Computed values

TbN in Fm-3m by r2SCAN meta-GGA => isochoric molar heat capacity at 50 K 9.2 J/(mol K), isochoric molar heat capacity at 100 K 21.8 J/(mol K), isochoric molar heat capacity at 200 K 36.2 J/(mol K), isochoric molar heat capacity at 298 K 42.4 J/(mol K), isochoric molar heat capacity at 600 K 47.8 J/(mol K), isochoric molar heat capacity at 1000 K 49.0 J/(mol K)
double perovskite Sr$_2$ErMoO$_6$ by r²SCAN+U => isochoric molar heat capacity at 50 K 43 J/(mol K), isochoric molar heat capacity at 100 K 103 J/(mol K), isochoric molar heat capacity at 200 K 172 J/(mol K), isochoric molar heat capacity at 298 K 205 J/(mol K), isochoric molar heat capacity at 600 K 236 J/(mol K), isochoric molar heat capacity at 1000 K 244 J/(mol K)
Ba3Si2As4 in C2/c by r²SCAN+rVV10 => isochoric molar heat capacity at 50 K 89.1 J/(mol K), isochoric molar heat capacity at 100 K 152.1 J/(mol K), isochoric molar heat capacity at 200 K 196.2 J/(mol K), isochoric molar heat capacity at 298 K 209.7 J/(mol K), isochoric molar heat capacity at 600 K 220.5 J/(mol K), isochoric molar heat capacity at 1000 K 223.2 J/(mol K)
GaSCl in Pmn21 by r²SCAN+rVV10 => isochoric molar heat capacity at 50 K 21.9 J/(mol K), isochoric molar heat capacity at 100 K 40.2 J/(mol K), isochoric molar heat capacity at 200 K 59.7 J/(mol K), isochoric molar heat capacity at 298 K 66.9 J/(mol K), isochoric molar heat capacity at 600 K 72.6 J/(mol K), isochoric molar heat capacity at 1000 K 74.1 J/(mol K)
SrAl$_2$Te$_2$Se$_2$ in Cccm by r²SCAN+rVV10 => isochoric molar heat capacity at 50 K 70.0 J/(mol K), isochoric molar heat capacity at 100 K 114.8 J/(mol K), isochoric molar heat capacity at 200 K 150.5 J/(mol K), isochoric molar heat capacity at 298 K 162.4 J/(mol K), isochoric molar heat capacity at 600 K 171.5 J/(mol K), isochoric molar heat capacity at 1000 K 173.6 J/(mol K)
brookite titanium(IV) oxide (TiO2) in Pbca by r2SCAN meta-GGA => isochoric molar heat capacity at 50 K 4.5 J/(mol K), isochoric molar heat capacity at 100 K 18.0 J/(mol K), isochoric molar heat capacity at 200 K 42.0 J/(mol K), isochoric molar heat capacity at 298 K 55.2 J/(mol K), isochoric molar heat capacity at 600 K 68.7 J/(mol K), isochoric molar heat capacity at 1000 K 72.6 J/(mol K) [experimental value: heat capacity 53.7 J/(mol K) (brookite, 292 to 322 K)]
Cu$_3$AuS$_2$ in P1 by r2SCAN meta-GGA => isochoric molar heat capacity at 50 K 60.6 J/(mol K), isochoric molar heat capacity at 100 K 95.4 J/(mol K), isochoric molar heat capacity at 200 K 127.2 J/(mol K), isochoric molar heat capacity at 298 K 138.6 J/(mol K), isochoric molar heat capacity at 600 K 146.4 J/(mol K), isochoric molar heat capacity at 1000 K 148.8 J/(mol K)
Tl2C2O4 in P21/c by r²SCAN+rVV10 => isochoric molar heat capacity at 50 K 60.0 J/(mol K), isochoric molar heat capacity at 100 K 91.2 J/(mol K), isochoric molar heat capacity at 200 K 119.2 J/(mol K), isochoric molar heat capacity at 298 K 136.0 J/(mol K), isochoric molar heat capacity at 600 K 168.0 J/(mol K), isochoric molar heat capacity at 1000 K 184.8 J/(mol K)
NaIO$_2$F$_2$ in Cmcm by r2SCAN meta-GGA => isochoric molar heat capacity at 50 K 34.2 J/(mol K), isochoric molar heat capacity at 100 K 69.6 J/(mol K), isochoric molar heat capacity at 200 K 106.8 J/(mol K), isochoric molar heat capacity at 298 K 123.6 J/(mol K), isochoric molar heat capacity at 600 K 141.0 J/(mol K), isochoric molar heat capacity at 1000 K 146.4 J/(mol K)
orthorhombic dinickel germanide (Ni2Ge) by r2SCAN meta-GGA => isochoric molar heat capacity at 50 K 17.4 J/(mol K), isochoric molar heat capacity at 100 K 44.1 J/(mol K), isochoric molar heat capacity at 200 K 64.2 J/(mol K), isochoric molar heat capacity at 298 K 69.6 J/(mol K), isochoric molar heat capacity at 600 K 73.5 J/(mol K), isochoric molar heat capacity at 1000 K 74.4 J/(mol K)
LaZnF$_5$ in C2/c by r2SCAN meta-GGA => isochoric molar heat capacity at 50 K 42.0 J/(mol K), isochoric molar heat capacity at 100 K 90.3 J/(mol K), isochoric molar heat capacity at 200 K 137.9 J/(mol K), isochoric molar heat capacity at 298 K 155.4 J/(mol K), isochoric molar heat capacity at 600 K 169.4 J/(mol K), isochoric molar heat capacity at 1000 K 172.9 J/(mol K)
Sr$_4$RhO$_6$ in R$\bar{3}$c by r2SCAN meta-GGA => isochoric molar heat capacity at 50 K 44 J/(mol K), isochoric molar heat capacity at 100 K 113 J/(mol K), isochoric molar heat capacity at 200 K 197 J/(mol K), isochoric molar heat capacity at 298 K 232 J/(mol K), isochoric molar heat capacity at 600 K 263 J/(mol K), isochoric molar heat capacity at 1000 K 270 J/(mol K)
tungsten sulfide selenide (WSeS) in P$\bar{6}$m2 by r²SCAN+rVV10 => isochoric molar heat capacity at 50 K 12.6 J/(mol K), isochoric molar heat capacity at 100 K 34.2 J/(mol K), isochoric molar heat capacity at 200 K 57.9 J/(mol K), isochoric molar heat capacity at 298 K 66.3 J/(mol K), isochoric molar heat capacity at 600 K 72.6 J/(mol K), isochoric molar heat capacity at 1000 K 74.1 J/(mol K)
AgAuIn$_2$O$_4$ in P$\bar{6}$m2 by r2SCAN meta-GGA => isochoric molar heat capacity at 50 K 48.0 J/(mol K), isochoric molar heat capacity at 100 K 84.8 J/(mol K), isochoric molar heat capacity at 200 K 136.8 J/(mol K), isochoric molar heat capacity at 298 K 164.0 J/(mol K), isochoric molar heat capacity at 600 K 188.8 J/(mol K), isochoric molar heat capacity at 1000 K 195.2 J/(mol K)
NaYP2O7 in P21 by r2SCAN meta-GGA => isochoric molar heat capacity at 50 K 35 J/(mol K), isochoric molar heat capacity at 100 K 86 J/(mol K), isochoric molar heat capacity at 200 K 146 J/(mol K), isochoric molar heat capacity at 298 K 184 J/(mol K), isochoric molar heat capacity at 600 K 238 J/(mol K), isochoric molar heat capacity at 1000 K 260 J/(mol K)
BiGeSbO$_6$ in P312 by r2SCAN meta-GGA => isochoric molar heat capacity at 50 K 29.7 J/(mol K), isochoric molar heat capacity at 100 K 68.4 J/(mol K), isochoric molar heat capacity at 200 K 130.5 J/(mol K), isochoric molar heat capacity at 298 K 167.4 J/(mol K), isochoric molar heat capacity at 600 K 207.0 J/(mol K), isochoric molar heat capacity at 1000 K 217.8 J/(mol K)
La2MgO2Se2 in P-4m2 by r2SCAN meta-GGA => isochoric molar heat capacity at 50 K 46.2 J/(mol K), isochoric molar heat capacity at 100 K 94.5 J/(mol K), isochoric molar heat capacity at 200 K 139.3 J/(mol K), isochoric molar heat capacity at 298 K 156.1 J/(mol K), isochoric molar heat capacity at 600 K 169.4 J/(mol K), isochoric molar heat capacity at 1000 K 172.9 J/(mol K)
Sr$_2$MnAlO$_5$ in Ima2 by r²SCAN+U => isochoric molar heat capacity at 50 K 27.9 J/(mol K), isochoric molar heat capacity at 100 K 76.5 J/(mol K), isochoric molar heat capacity at 200 K 142.2 J/(mol K), isochoric molar heat capacity at 298 K 174.6 J/(mol K), isochoric molar heat capacity at 600 K 208.8 J/(mol K), isochoric molar heat capacity at 1000 K 218.7 J/(mol K)
CaRh$_2$Ge$_2$ in I4/mmm by r2SCAN meta-GGA => isochoric molar heat capacity at 50 K 29.0 J/(mol K), isochoric molar heat capacity at 100 K 75.0 J/(mol K), isochoric molar heat capacity at 200 K 108.0 J/(mol K), isochoric molar heat capacity at 298 K 116.5 J/(mol K), isochoric molar heat capacity at 600 K 122.5 J/(mol K), isochoric molar heat capacity at 1000 K 124.0 J/(mol K)
LaFe$_4$P$_{12}$ in Im$\bar{3}$ by r2SCAN meta-GGA => isochoric molar heat capacity at 50 K 27 J/(mol K), isochoric molar heat capacity at 100 K 126 J/(mol K), isochoric molar heat capacity at 200 K 289 J/(mol K), isochoric molar heat capacity at 298 K 354 J/(mol K), isochoric molar heat capacity at 600 K 405 J/(mol K), isochoric molar heat capacity at 1000 K 416 J/(mol K)
scandium orthoaluminate (ScAlO$_3$) in R$\bar{3}$ by r2SCAN meta-GGA => isochoric molar heat capacity at 50 K 4.0 J/(mol K), isochoric molar heat capacity at 100 K 22.0 J/(mol K), isochoric molar heat capacity at 200 K 63.5 J/(mol K), isochoric molar heat capacity at 298 K 88.0 J/(mol K), isochoric molar heat capacity at 600 K 113.5 J/(mol K), isochoric molar heat capacity at 1000 K 120.5 J/(mol K)
SnP$_2$S$_6$ in R3 by r²SCAN+rVV10 => isochoric molar heat capacity at 50 K 45.9 J/(mol K), isochoric molar heat capacity at 100 K 102.6 J/(mol K), isochoric molar heat capacity at 200 K 162.9 J/(mol K), isochoric molar heat capacity at 298 K 189.9 J/(mol K), isochoric molar heat capacity at 600 K 214.2 J/(mol K), isochoric molar heat capacity at 1000 K 220.5 J/(mol K)
Nb2Te3 in C2/m by r²SCAN+rVV10 => isochoric molar heat capacity at 50 K 45.0 J/(mol K), isochoric molar heat capacity at 100 K 88.5 J/(mol K), isochoric molar heat capacity at 200 K 113.5 J/(mol K), isochoric molar heat capacity at 298 K 119.5 J/(mol K), isochoric molar heat capacity at 600 K 123.5 J/(mol K), isochoric molar heat capacity at 1000 K 124.0 J/(mol K)
LiGaBr$_3$ in P2$_1$/m by r²SCAN+rVV10 => isochoric molar heat capacity at 50 K 55.0 J/(mol K), isochoric molar heat capacity at 100 K 89.5 J/(mol K), isochoric molar heat capacity at 200 K 113.0 J/(mol K), isochoric molar heat capacity at 298 K 119.0 J/(mol K), isochoric molar heat capacity at 600 K 123.0 J/(mol K), isochoric molar heat capacity at 1000 K 124.0 J/(mol K)
DyPtBi in F$\bar{4}$3m by r2SCAN meta-GGA => isochoric molar heat capacity at 50 K 39.0 J/(mol K), isochoric molar heat capacity at 100 K 62.1 J/(mol K), isochoric molar heat capacity at 200 K 71.4 J/(mol K), isochoric molar heat capacity at 298 K 73.2 J/(mol K), isochoric molar heat capacity at 600 K 74.4 J/(mol K), isochoric molar heat capacity at 1000 K 74.7 J/(mol K)
CaCr2O4 in Pmmn by r²SCAN+U => isochoric molar heat capacity at 50 K 8.4 J/(mol K), isochoric molar heat capacity at 100 K 36.4 J/(mol K), isochoric molar heat capacity at 200 K 95.2 J/(mol K), isochoric molar heat capacity at 298 K 128.1 J/(mol K), isochoric molar heat capacity at 600 K 161.0 J/(mol K), isochoric molar heat capacity at 1000 K 169.4 J/(mol K) [experimental value: CaCr2O4 (phase not stated): heat capacity 146.65 J/(mol K) (298 K)]
CaRuO3 in Pnma by r2SCAN meta-GGA => isochoric molar heat capacity at 50 K 10.0 J/(mol K), isochoric molar heat capacity at 100 K 38.0 J/(mol K), isochoric molar heat capacity at 200 K 80.0 J/(mol K), isochoric molar heat capacity at 298 K 99.5 J/(mol K), isochoric molar heat capacity at 600 K 117.5 J/(mol K), isochoric molar heat capacity at 1000 K 122.0 J/(mol K)
CaZn$_2$WN$_4$ in Pmn2$_1$ by r2SCAN meta-GGA => isochoric molar heat capacity at 50 K 28.8 J/(mol K), isochoric molar heat capacity at 100 K 71.2 J/(mol K), isochoric molar heat capacity at 200 K 123.2 J/(mol K), isochoric molar heat capacity at 298 K 152.0 J/(mol K), isochoric molar heat capacity at 600 K 184.0 J/(mol K), isochoric molar heat capacity at 1000 K 193.6 J/(mol K)
4H-AlN in P63mc by r2SCAN meta-GGA => isochoric molar heat capacity at 50 K 0.8 J/(mol K), isochoric molar heat capacity at 100 K 5.4 J/(mol K), isochoric molar heat capacity at 200 K 19.0 J/(mol K), isochoric molar heat capacity at 298 K 29.6 J/(mol K), isochoric molar heat capacity at 600 K 43.0 J/(mol K), isochoric molar heat capacity at 1000 K 47.2 J/(mol K) [experimental value: AlN (wurtzite, P63mc): heat capacity 30 J/(mol K) (300 K)]
TaRuAs in F-43m by r2SCAN meta-GGA => isochoric molar heat capacity at 50 K 15.3 J/(mol K), isochoric molar heat capacity at 100 K 43.2 J/(mol K), isochoric molar heat capacity at 200 K 64.2 J/(mol K), isochoric molar heat capacity at 298 K 69.6 J/(mol K), isochoric molar heat capacity at 600 K 73.5 J/(mol K), isochoric molar heat capacity at 1000 K 74.4 J/(mol K)
SrHg$_2$F$_8$ in I422 by r2SCAN meta-GGA => isochoric molar heat capacity at 50 K 79 J/(mol K), isochoric molar heat capacity at 100 K 150 J/(mol K), isochoric molar heat capacity at 200 K 218 J/(mol K), isochoric molar heat capacity at 298 K 244 J/(mol K), isochoric molar heat capacity at 600 K 266 J/(mol K), isochoric molar heat capacity at 1000 K 272 J/(mol K)
ordered Cd$_{0.25}$Zn$_{0.75}$O in P3m1 by r2SCAN meta-GGA => isochoric molar heat capacity at 50 K 9.6 J/(mol K), isochoric molar heat capacity at 100 K 19.6 J/(mol K), isochoric molar heat capacity at 200 K 33.6 J/(mol K), isochoric molar heat capacity at 298 K 40.8 J/(mol K), isochoric molar heat capacity at 600 K 47.2 J/(mol K), isochoric molar heat capacity at 1000 K 48.8 J/(mol K)